First-principles data

Compound	Space group	Case	Method	Remark	Top optical phonon [cm-1]
BaSrLa2Pt8	Immm	-	DFT (r2SCAN)	without LO-TO splitting	184
InGaBr4	P2/c	-	r²SCAN+rVV10	without LO-TO splitting	281
MgHg2ZnSe4	R3m	+2.4% uniaxial strain along [0001]	DFT (r2SCAN)	without LO-TO splitting	292
KNaTl2O2	Cm	-	DFT-PBEsol	without LO-TO splitting	349
TaW3Pt2	Cmmm	-	hybrid DFT (HSE06)	without LO-TO splitting	222
Ba5Te3SSe	Cm	+3.6% shear strain between [001] and [010]	DFT-PBEsol	without LO-TO splitting	176
SrPbSeO6	P312	on the lattice of SrPbTeO6	DFT-PBEsol	without LO-TO splitting	617
Na2PdClBr3	Amm2	-	SevenNet-0 (machine-learned potential)	without LO-TO splitting	295